MgSiB4 (space group P6/mmm) / DFT-r2SCAN / density: 2.973 g/cm³ / mean distance to the nearest neighbour: 1.973 Å / lattice constant a: 3.022 Å / lattice constant c: 6.756 Å / mean distance from the Si site to its 12 nearest neighbours: 2.374 Å
VPdIr₄ (space group C2/m) / MACE-MPA-0 (machine-learned potential) / elastic Debye temperature: 401.4 K